Calculated properties

r²SCAN with HSE06 band edges predicts that tantalum disilicide on a gallium antimonide (001) substrate (remark: this method failed a lab check: a barrier's change between two contacts on one III–V crystal; this method failed a lab check: a barrier's change between two nitrides or other such compounds on Si or Ge) has an electron barrier of 0.45 eV and a hole barrier of 0.09 eV. r²SCAN+rVV10 with HSE06 band edges predicts that the niobium diarsenide (10-1) [C2/m]/BaAgP(10-10) [P6<sub>3</sub>/mmc] contact (remark: this method failed a lab check: a barrier's change between two metals on one substrate) has an electron barrier of 0.759 eV and a hole barrier of -0.0242 eV.